With DFT-r2SCAN, we obtain for AuCu₆Pt₃ in P2₁/m an energy above hull of 12 meV/atom, a cohesive energy of 4.52 eV/atom, a states at Fermi level of 0.34 per eV per atom, an unenhanced Sommerfeld coefficient of 7.9 mJ/(mol K²), a density of 14.52 g/cm³ and a formation energy with spin-orbit coupling of -0.134 eV/atom.
With DFT-r2SCAN, we obtain for AgZn in Cmmm an energy above hull of 15 meV/atom, a cohesive energy of 2.20 eV/atom, a states at Fermi level of 0.25 per eV per atom, an unenhanced Sommerfeld coefficient of 1.18 mJ/(mol K²) and a density of 9.27 g/cm³.
Calculations on Zr2Zn2C in R-3m with DFT-r2SCAN yield an energy above hull of 185 meV/atom, a cohesive energy of 4.83 eV/atom, a states at Fermi level of 0.29 per eV per atom, an unenhanced Sommerfeld coefficient of 3.45 mJ/(mol K²) and a density of 6.53 g/cm³.
Calculations on SnIn₂Ni₆Sb in P-6m2 with PBEsol+DMFT yield an electronic heat capacity coefficient γ of 18.48 mJ/(mol K²).